compound  space group  theory  result
rhombohedral Cr4SbSe8  R-3m  r²SCAN  normalized first moment of the occupied Se 4p projected density of states about EF -2.75 eV
triclinic C10H11ClN2OS  P-1  r2SCAN+rVV10  E_hull 215 meV/atom; cohesive energy 4.77 eV/atom; crystallographic density Dx 1.51 g/cc
orthorhombic Na3MnO4  Pmn2_1  r2SCAN+U  bulk elastic modulus 51 GPa
monoclinic Ca4Al2Sn5  P2/m  r²SCAN  cell volume per atom 28.2 A^3/atom